Simulation summary

[HSE06 + SOC] orthorhombic ZnCaSrSb2 (Cmc2_1, #36): intrinsic S at T = 600 K (DOS scattering model) = 12 μV K⁻¹, intrinsic S at T = 900 K (DOS scattering model) = -33 μV K⁻¹
[r²SCAN + SOC] hexagonal BiRb3 (remark: The undoped crystal's own electrons and holes change the coefficient by 10 μV/K or more up to 10²⁰ per cm³ at 300 K, up to 10²¹ at 600 K and up to 10²¹ at 900 K, and the second set's often at heavier doping and lower temperature too. Those values, of which some even have their sign reversed, hang on the overlap, and on giving electrons and holes the same relaxation time. r2SCAN can close a real gap. HSE06 gives these bands no gap): intrinsic S at T = 300 K (DOS scattering model) = -15 μV K⁻¹, intrinsic S at T = 600 K (DOS scattering model) = -22 μV K⁻¹, intrinsic S at T = 900 K (DOS scattering model) = -23 μV K⁻¹
[HSE06 + SOC] tetragonal GaLa5Se8 (I-4, #82): intrinsic S at T = 900 K (DOS scattering model) = -382 μV K⁻¹
[r²SCAN + SOC] Nb3S5 (P1) (remark: The undoped crystal's own electrons and holes change the coefficient by 10 μV/K or more up to 10²⁰ per cm³ at 300 K, up to 10²⁰ at 600 K and up to 10²¹ at 900 K, and the second set's often at heavier doping and lower temperature too. Those values hang on the overlap, and on giving electrons and holes the same relaxation time. r2SCAN can close a real gap. HSE06 gives these bands no gap): intrinsic S at T = 300 K (DOS scattering model) = 36 μV K⁻¹, intrinsic S at T = 600 K (DOS scattering model) = 49 μV K⁻¹, intrinsic S at T = 900 K (DOS scattering model) = 55 μV K⁻¹
[HSE06 + SOC] SrMg3Si2 (C2/m): intrinsic S at T = 300 K (DOS scattering model) = -4 μV K⁻¹, intrinsic S at T = 600 K (DOS scattering model) = 3 μV K⁻¹, intrinsic S at T = 900 K (DOS scattering model) = 8 μV K⁻¹
[HSE06 + SOC] monoclinic AuAgTe4 (P2/c, #13): intrinsic S at T = 300 K (DOS scattering model) = -97 μV K⁻¹, intrinsic S at T = 600 K (DOS scattering model) = -66 μV K⁻¹, intrinsic S at T = 900 K (DOS scattering model) = -50 μV K⁻¹
[HSE06 + SOC] WS2 (P-6m2): intrinsic S at T = 900 K (DOS scattering model) = 635 μV K⁻¹
[r²SCAN + SOC] monoclinic HgAg2GeSe3S (Cm, #8) (remark: The undoped crystal's own electrons and holes change the coefficient by 10 μV/K or more up to 10¹⁹ per cm³ at 600 K and up to 10²⁰ at 900 K, and the second set's often at heavier doping and lower temperature too. Those values, of which some even have their sign reversed, hang on the gap, and on giving electrons and holes the same relaxation time. r2SCAN usually makes a gap too narrow. HSE06 gives these bands a gap of 0.82 eV): intrinsic S at T = 300 K (DOS scattering model) = -527 μV K⁻¹, intrinsic S at T = 600 K (DOS scattering model) = -254 μV K⁻¹, intrinsic S at T = 900 K (DOS scattering model) = -164 μV K⁻¹
[r²SCAN + SOC] half-Heusler SnCoV (remark: The undoped crystal's own electrons and holes change the coefficient by 10 μV/K or more up to 10¹⁸ per cm³ at 600 K and up to 10¹⁹ at 900 K, and the second set's often at heavier doping and lower temperature too. Those values hang on the gap, and on giving electrons and holes the same relaxation time): intrinsic S at T = 600 K (DOS scattering model) = -671 μV K⁻¹, intrinsic S at T = 900 K (DOS scattering model) = -417 μV K⁻¹
[r²SCAN + SOC] monoclinic OsSbSe (P2_1/c, #14) (remark: The undoped crystal's own electrons and holes change the coefficient by 10 μV/K or more up to 10¹⁸ per cm³ at 900 K, and the second set's often at heavier doping and lower temperature too. Those values hang on the gap, and on giving electrons and holes the same relaxation time. r2SCAN usually makes a gap too narrow. HSE06 gives these bands a gap of 1.63 eV): intrinsic S at T = 600 K (DOS scattering model) = 354 μV K⁻¹, intrinsic S at T = 900 K (DOS scattering model) = 195 μV K⁻¹
[r²SCAN + SOC] HgCd3S4 (Pmn21): intrinsic S at T = 900 K (DOS scattering model) = -631 μV K⁻¹
[r²SCAN + SOC] BeSnAsP (I212121) (remark: The undoped crystal's own electrons and holes change the coefficient by 10 μV/K or more up to 10¹⁸ per cm³ at 900 K, and the second set's often at heavier doping and lower temperature too. Those values hang on the gap, and on giving electrons and holes the same relaxation time. r2SCAN usually makes a gap too narrow. HSE06 gives these bands a gap of 1.33 eV): intrinsic S at T = 600 K (DOS scattering model) = 326 μV K⁻¹, intrinsic S at T = 900 K (DOS scattering model) = 160 μV K⁻¹
[r²SCAN + SOC] monoclinic SnCaS2 (P2_1/m, #11) (remark: The undoped crystal's own electrons and holes change the coefficient by 10 μV/K or more up to 10¹⁸ per cm³ at 900 K, and the second set's often at heavier doping and lower temperature too. Those values hang on the gap, and on giving electrons and holes the same relaxation time. r2SCAN usually makes a gap too narrow. HSE06 gives these bands a gap of 0.81 eV): intrinsic S at T = 300 K (DOS scattering model) = -259 μV K⁻¹, intrinsic S at T = 600 K (DOS scattering model) = 8 μV K⁻¹, intrinsic S at T = 900 K (DOS scattering model) = 62 μV K⁻¹
[HSE06 + SOC] rhombohedral InGeTe3 (R-3, #148): intrinsic S at T = 600 K (DOS scattering model) = -267 μV K⁻¹, intrinsic S at T = 900 K (DOS scattering model) = -159 μV K⁻¹
[HSE06 + SOC] tetragonal SnBeP2 (I-42d, #122): intrinsic S at T = 900 K (DOS scattering model) = -28 μV K⁻¹
[r²SCAN + SOC] Ca5Ge3 (I4/mcm) (remark: The undoped crystal's own electrons and holes change the coefficient by 10 μV/K or more up to 10²¹ per cm³ at 300 K, up to 10²¹ at 600 K and up to 10²¹ at 900 K, and the second set's often at heavier doping and lower temperature too. Those values, of which some even have their sign reversed, hang on the overlap, and on giving electrons and holes the same relaxation time. r2SCAN can close a real gap. HSE06 gives these bands no gap): intrinsic S at T = 300 K (DOS scattering model) = -89 μV K⁻¹, intrinsic S at T = 600 K (DOS scattering model) = -61 μV K⁻¹, intrinsic S at T = 900 K (DOS scattering model) = -59 μV K⁻¹